Computed values

Hf2ZrPd4Sb4 in I-42m by DFT-r2SCAN => 5d orbital population per Hf atom (occupied states) 2.9, centroid of the occupied Hf 5d PDOS (E_VBM = 0) -2.65 eV, 4d orbital population per Zr atom (occupied states) 3.0, centroid of the occupied Zr 4d PDOS (E_VBM = 0) -2.35 eV, 4d orbital population per Pd atom (occupied states) 9.2, centroid of the occupied Pd 4d PDOS (E_VBM = 0) -3.90 eV
HfTi5N6 in P4/mmm by DFT-r2SCAN => ρ(300 K) 27.0 micro-ohm cm
K3Ag2CeCl9 in P-3m1 by r2SCAN+rVV10 => average Bader charge of K 0.90 e, average Bader charge of Ag 0.67 e, average Bader charge of Ce 2.15 e, average Bader charge of Cl -0.69 e
ZnAs2F12 in P-1 by rVV10 (remark: doubtful) => m_h* (harmonic average over directions) 4.926 m_e
KCd(NO2)3 in R3 by DFT-r2SCAN (remark: signs depend on the cell's orientation) => piezoelectric polarisation per unit strain, e11 0.21 C/m², piezoelectric polarisation per unit strain, e14 0.02 C/m², piezoelectric polarisation per unit strain, e15 -0.14 C/m², piezoelectric polarisation per unit strain, e22 -0.01 C/m², piezoelectric polarisation per unit strain, e31 -0.07 C/m², piezoelectric polarisation per unit strain, e33 -0.20 C/m²
strontium calcium antimonide (Sr2Ca3Sb3) in P63/mcm by r2SCAN+rVV10 => 5s orbital population per Sb atom (occupied states) 1.8, barycentre of the filled part of the Sb 5s band referenced to the Fermi energy -9.47 eV, 5p orbital population per Sb atom (occupied states) 4.9, barycentre of the filled part of the Sb 5p band referenced to the Fermi energy -2.61 eV
CdZn4SeTe4 in Imm2 by SevenNet-l3i5 (machine-learned potential) => ΔE_f -0.52 eV per atom
chalcopyrite copper aluminum disulfide in I-42d by r2SCAN+rVV10 => crystallographic density D_x 3.53 g/cm^3, crystal binding energy relative to isolated atoms 4.48 eV per atom; vs measured: density 3.47 g/cm³ (chalcopyrite)
intermetallic Mg4NiZn in Fmmm, substitutional gallium impurity at the zinc site (GaZn), 1 out of 4 by DFT-PBEsol => density of states N(E) averaged over approximately E_F ± 0.4 eV 0.406 states/eV per atom
Ga2AlN3 in Imm2, (010) surface, ending in GaN over AlN by DFT-r2SCAN => occupied surface-state energy relative to the VBM 0.19 eV, E_CBM − E_SS (lowest unoccupied surface state) 0.16 eV, direction-averaged surface stress (tensile positive) -0.7 N/m
UGe3S6 in P21/m by r2SCAN+rVV10 => energy above the ground-state hull 65 meV/atom, crystal binding energy relative to isolated atoms 4.38 eV per atom, crystallographic density D_x 4.66 g/cm^3
intermetallic CoPt in R-3m, at 10 GPa by LAK => net magnetic moment μ 1.12 μ_B/atom; vs measured: CoPt (tetragonal, P4/mmm) at ambient pressure: saturation moment per atom 1.18 μB
Sc4GeN3 in P63/mmc by DFT-HSE06 => elastic modulus C33 324.7 GPa, elastic modulus C44 116.9 GPa, ν_H 0.203
C5H7Cl2N5O in Pnma by r2SCAN+rVV10 => energy spacing of the two uppermost valence bands 0.00 eV
rubidium lithium cerium selenide (Rb3LiCe2Se6) in C2/m by r2SCAN+rVV10 => energy above the ground-state hull 33 meV/atom, crystal binding energy relative to isolated atoms 4.11 eV per atom, crystallographic density D_x 4.59 g/cm^3
BaIr5Si3 in Cmcm by DFT-r2SCAN => free-carrier plasma energy without interband screening 2.52 eV, smallest eigenvalue of the unscreened plasma frequency tensor 1.68 eV, solar absorptivity of the opaque material 45 %, visible light transmittance of a 10 nm film 25 %, energy width ΔE of the hyperbolic window 0.00 eV, mean interband ε″ (800–2500 nm) 40
scheelite SrWO4 in I41/a, (101) surface, ending in Sr over O, from the bulk band edges by DFT-r2SCAN => surface electron affinity 1.09 eV
AgPS3 in C2/m, p-type carriers by HSE06+SOC => maximum power factor divided by relaxation time at room temperature 17 ×10¹⁰ W/(m K² s), maximum power factor divided by relaxation time at 600 K 33 ×10¹⁰ W/(m K² s), maximum power factor divided by relaxation time at 900 K 43 ×10¹⁰ W/(m K² s)
intermetallic La2NiAl10 in I4/mmm by DFT-r2SCAN => optical absorption per unit volume of a small spherical particle in water between 400 and 700 nm 11 μm²/μm³, optical absorption per unit volume of a small spherical particle in water between 700 and 1350 nm 3.8 μm²/μm³
calcium titanate (CaTiO3) in Imma, p-type carriers by r2SCAN+SOC => Seebeck coefficient (1e+18 cm⁻³ doping, 900 K) 819 μV/K, Seebeck coefficient (1e+19 cm⁻³ doping, 900 K) 621 μV/K, Seebeck coefficient (1e+20 cm⁻³ doping, 900 K) 424 μV/K, Seebeck coefficient (1e+21 cm⁻³ doping, 900 K) 238 μV/K
α-cesium chloride by r2SCAN+rVV10 => heat capacity per unit mass at constant volume and 298 K 0.291 kJ/(kg K)
strontium gallium aluminum telluride (SrGaAlTe4) in P4/nbm, n-type carriers by HSE06+SOC => maximum power factor divided by relaxation time at room temperature 2.1 ×10¹⁰ W/(m K² s), maximum power factor divided by relaxation time at 600 K 9.8 ×10¹⁰ W/(m K² s), maximum power factor divided by relaxation time at 900 K 22 ×10¹⁰ W/(m K² s)
magnesium indium gallium fluoride (MgInGaF6) in P312 by DFT-r2SCAN (remark: without LO-TO splitting) => highest optical phonon frequency at Γ 519 cm⁻¹
bismuth palladium selenide (BiPdSe) in P213 by DFT-r2SCAN => ΔE_f -0.41 eV per atom